Simulation summary

Within DFT-r2SCAN, hydrogen at an interstitial site (H_i) in ScGa3 (I4/mmm) is found to have a binding energy of one added H atom of -0.47 eV, a volume that one added H atom takes up of 6.5 Å³ and a change of the cell's net moment with one H atom added of 0.00 μB.

Within r²SCAN+U, hydrogen at an interstitial site (H_i) in CaNiVO(PO4)2 (Pnma) is found to have a binding energy of one added H atom of 0.48 eV, a volume that one added H atom takes up of 5.1 Å³ and a change of the cell's net moment with one H atom added of 1 μB.